{"formula": "AgAlS2", "sg": "P3m1", "case": "Bi substituting for S (4-fold site), 12.5% Bi", "xc": "DFT (r2SCAN)", "doped-site bond distance d_avg, averaged over the 4 nearest neighbours [angstrom]": 2.774, "relative change in mean atomic volume [%]": 9.529}